DFT results

1. V3Si0.75Sb0.25 (Pm-3n), random alloy: r2SCAN meta-GGA enthalpy of mixing 6.8 meV per atom, Ω (regular solution model) 0.145 eV per shared site, net spin magnetic moment per atom 0.00 Bohr magnetons per atom, ρ 6.37 g/cm^3, (V − V<sub>Vegard</sub>)/V<sub>Vegard</sub> 0.3 %
2. (Y<sub>0.104</sub>In<sub>0.896</sub>)<sub>2</sub>O<sub>3</sub> (Ia-3), random substitutional alloy: r2SCAN meta-GGA enthalpy of mixing 12.2 meV per atom, Ω (regular solution model) 0.326 eV per shared site, ρ 6.80 g/cm^3, (V − V<sub>Vegard</sub>)/V<sub>Vegard</sub> 0.1 %
3. LaTi<sub>0.75</sub>Cr<sub>0.25</sub>O<sub>3</sub> (Pnma), random substitutional alloy: r2SCAN+U enthalpy of mixing 3.6 meV per atom, Ω (regular solution model) 0.097 eV per shared site, net spin magnetic moment per atom 0.00 Bohr magnetons per atom, ρ 6.31 g/cm^3, (V − V<sub>Vegard</sub>)/V<sub>Vegard</sub> 0.0 %
4. Ni3Ge0.5Fe0.5 (Pm-3m), random alloy: r2SCAN meta-GGA enthalpy of mixing 19.1 meV per atom, Ω (regular solution model) 0.305 eV per shared site, net spin magnetic moment per atom 0.77 Bohr magnetons per atom, ρ 9.10 g/cm^3, (V − V<sub>Vegard</sub>)/V<sub>Vegard</sub> 0.3 %
5. CdTeS (62.9% S) (F-43m), random substitutional alloy: r2SCAN+rVV10 enthalpy of mixing 24.5 meV per atom, Ω (regular solution model) 0.210 eV per shared site, ρ 5.30 g/cm^3, (V − V<sub>Vegard</sub>)/V<sub>Vegard</sub> -0.6 %
6. Sn(S<sub>0.8705</sub>Te<sub>0.1295</sub>)<sub>2</sub> (P-3m1), random substitutional alloy: r2SCAN+rVV10 enthalpy of mixing 21.0 meV per atom, Ω (regular solution model) 0.280 eV per shared site, ρ 4.65 g/cm^3, (V − V<sub>Vegard</sub>)/V<sub>Vegard</sub> 2.3 %
7. Cr0.25V0.75B (Cmcm), random alloy: r2SCAN meta-GGA enthalpy of mixing 1.6 meV per atom, Ω (regular solution model) 0.017 eV per shared site, net spin magnetic moment per atom 0.00 Bohr magnetons per atom, ρ 5.87 g/cm^3, (V − V<sub>Vegard</sub>)/V<sub>Vegard</sub> -0.2 %
8. (V<sub>0.625</sub>Al<sub>0.375</sub>)<sub>2</sub>O<sub>3</sub> (C2/c), random substitutional alloy: r2SCAN+U enthalpy of mixing 33.7 meV per atom, Ω (regular solution model) 0.359 eV per shared site, ρ 4.59 g/cm^3, (V − V<sub>Vegard</sub>)/V<sub>Vegard</sub> 0.5 %
9. Mn1.25V3.75SiB2 (I4/mcm), random alloy: r2SCAN meta-GGA enthalpy of mixing 14.1 meV per atom, Ω (regular solution model) 0.120 eV per shared site, net spin magnetic moment per atom 0.23 Bohr magnetons per atom, ρ 5.94 g/cm^3, (V − V<sub>Vegard</sub>)/V<sub>Vegard</sub> -0.1 %
10. Y<sub>4.5</sub>In<sub>1.5</sub>WO<sub>12</sub> (R-3), random substitutional alloy: r2SCAN meta-GGA enthalpy of mixing 8.6 meV per atom, Ω (regular solution model) 0.145 eV per shared site, ρ 6.24 g/cm^3, (V − V<sub>Vegard</sub>)/V<sub>Vegard</sub> 0.6 %
11. CaAl<sub>2.5</sub>Ga<sub>1.5</sub>O<sub>7</sub> (C2/c), random substitutional alloy: r2SCAN meta-GGA enthalpy of mixing 3.1 meV per atom, Ω (regular solution model) 0.039 eV per shared site, ρ 3.50 g/cm^3, (V − V<sub>Vegard</sub>)/V<sub>Vegard</sub> -0.1 %
12. La0.5Y0.5VO4 (I41/amd), random alloy: r2SCAN meta-GGA enthalpy of mixing 11.4 meV per atom, Ω (regular solution model) 0.274 eV per shared site, ρ 4.45 g/cm^3, (V − V<sub>Vegard</sub>)/V<sub>Vegard</sub> 0.1 %
13. Sn(Se<sub>0.6295</sub>Te<sub>0.3705</sub>)<sub>2</sub> (P-3m1), random substitutional alloy: r2SCAN+rVV10 enthalpy of mixing 15.7 meV per atom, Ω (regular solution model) 0.101 eV per shared site, ρ 6.00 g/cm^3, (V − V<sub>Vegard</sub>)/V<sub>Vegard</sub> 1.5 %
14. Pb0.622Cd0.378S (Fm-3m), random alloy: r2SCAN+rVV10 enthalpy of mixing 23.9 meV per atom, Ω (regular solution model) 0.203 eV per shared site, ρ 7.08 g/cm^3, (V − V<sub>Vegard</sub>)/V<sub>Vegard</sub> 0.5 %
15. Ca2Ge0.375Si0.625O4 (Pnma), random alloy: r2SCAN meta-GGA enthalpy of mixing 1.6 meV per atom, Ω (regular solution model) 0.047 eV per shared site, ρ 3.21 g/cm^3, (V − V<sub>Vegard</sub>)/V<sub>Vegard</sub> 0.0 %
16. SrRu1.5As0.5O6 (P-31m), random alloy: r2SCAN meta-GGA enthalpy of mixing 7.4 meV per atom, Ω (regular solution model) 0.178 eV per shared site, ρ 5.10 g/cm^3
17. InLuO<sub>3</sub> (Ia-3), random substitutional alloy: r2SCAN meta-GGA enthalpy of mixing 24.9 meV per atom, Ω (regular solution model) 0.249 eV per shared site, ρ 8.29 g/cm^3, (V − V<sub>Vegard</sub>)/V<sub>Vegard</sub> 0.3 %
18. Ba0.246Ca0.754O (Fm-3m), random alloy: r2SCAN meta-GGA enthalpy of mixing 92.8 meV per atom, Ω (regular solution model) 1.000 eV per shared site, ρ 4.24 g/cm^3, (V − V<sub>Vegard</sub>)/V<sub>Vegard</sub> 1.5 %
19. Pb0.75Mn0.25S (Fm-3m), random alloy: r2SCAN+rVV10 enthalpy of mixing 56.5 meV per atom, Ω (regular solution model) 0.602 eV per shared site, ρ 6.92 g/cm^3, (V − V<sub>Vegard</sub>)/V<sub>Vegard</sub> 1.9 %
20. Hf(Se<sub>0.963</sub>O<sub>0.037</sub>)<sub>2</sub> (P-3m1), random substitutional alloy: r2SCAN+rVV10 (remark: The cell didn't keep the structure that is given, since its atoms moved up to 0.9 Å from their sites, so its values are those of a distorted form) enthalpy of mixing 7.5 meV per atom, Ω (regular solution model) 0.314 eV per shared site, ρ 7.34 g/cm^3, (V − V<sub>Vegard</sub>)/V<sub>Vegard</sub> 1.2 %
21. NbS<sub>0.75</sub>Se<sub>2.25</sub> (P2<sub>1</sub>/m), random substitutional alloy: r2SCAN+rVV10 enthalpy of mixing 8.3 meV per atom, Ω (regular solution model) 0.059 eV per shared site, ρ 5.80 g/cm^3, (V − V<sub>Vegard</sub>)/V<sub>Vegard</sub> 0.4 %
22. Nb<sub>3</sub>Te<sub>0.5</sub>Au<sub>0.5</sub> (Pm-3n), random substitutional alloy: r2SCAN meta-GGA enthalpy of mixing 13.8 meV per atom, Ω (regular solution model) 0.221 eV per shared site, net spin magnetic moment per atom 0.02 Bohr magnetons per atom, ρ 10.14 g/cm^3, (V − V<sub>Vegard</sub>)/V<sub>Vegard</sub> 0.2 %
23. Hg0.25Mn0.75Se (F-43m), random alloy: r2SCAN+rVV10 enthalpy of mixing 7.7 meV per atom, Ω (regular solution model) 0.082 eV per shared site, ρ 5.52 g/cm^3, (V − V<sub>Vegard</sub>)/V<sub>Vegard</sub> 0.0 %
24. Cu2CdGeTe3.6Se0.4 (I-42m), random alloy: r2SCAN+rVV10 enthalpy of mixing 5.0 meV per atom, Ω (regular solution model) 0.111 eV per shared site, ρ 6.04 g/cm^3, (V − V<sub>Vegard</sub>)/V<sub>Vegard</sub> 0.0 %